- YRh2In (Fm-3m): DFT-r2SCAN rigidity modulus 59.1 GPa, Young's modulus 156 GPa, lateral contraction ratio ν 0.32, density ρ 9.47 g/cm³, incompressibility K 142 GPa, AU 0.09
- LaAlTiO5 (C2/c), non-spin-polarized: DFT-r2SCAN cell volume per atom 12 Å^3/atom
- HfV5 (Cmmm): DFT-HSE06 theoretical band gap 0.0 eV
- Ba4Fe2S4I5 (I4/m): r2SCAN+rVV10 spacing between the uppermost valence band and the next one of like spin 0.08 eV
- hafnium(IV) oxide (P21/c), interstitial C (C(i)) diffusion, monoclinic, q=-2: DFT-HSE06 barrier to migration along the (1 0 0) plane 2.12 eV
- Al7P2Sb5 (R3m): DFT-PBEsol formation energy -0.2 eV atom⁻¹
- MnCo2Sn3 (Cmmm): DFT-r2SCAN 5p-projected electron count per Sn site in the occupied bands 2.8, normalized first moment of the occupied Sn 5p projected density of states about EF -3.66 eV
- colusite Cu13Ge3WS16, absolute temperature 300 K: DFT-r2SCAN third-order force as a percentage of the second-order force for classical thermal displacements 21, 4ph percentage of the scattering rate of heat-carrying modes 15, Wigner coherence term as a percentage of total κL 9